When Nb3CrC4 (space group Pm-3m) is calculated with PBEsol, the cell volume (8 atoms) is 84.37 Å³.

When rhombohedral Ta3Sc2S6 (space group R32, rhombohedral) is calculated with PET-MAD-S 1.6 (machine-learned potential), the cell volume (hexagonal axes, Z = 3) is 583.7 Å³.

We ran MACE-MPA-0 (machine-learned potential) on Co2NiCuAl4 (space group P4mm) and found that its cell volume (Z = 1) is 96.21 Å³.

We ran PET-OMat-S (machine-learned potential) on rhombohedral NiPt (space group R-3m, rhombohedral) and found that its cell volume (hexagonal axes, 6 atoms) is 80.77 Å³.

We ran HSE06 on chalcopyrite BeCN2 and found that its cell volume is 96.32 Å³, its number of atoms in the cell is 16 and its volume per atom is 6.020 Å³.

When monoclinic NbO2F (space group Cc, monoclinic) is calculated with r2SCAN, the cell volume (16 atoms) is 237.0 Å³ and the volume per atom is 14.81 Å³.

We ran LDA on monoclinic Ge3Hf3N8 (space group Pm, monoclinic) and found that its cell volume (14 atoms) is 194.3 Å³.

We ran r²SCANh on BaCo2O3 (space group Fdd2) and found that its cell volume (Z = 8) is 700.3 Å³ and its volume per atom is 14.59 Å³.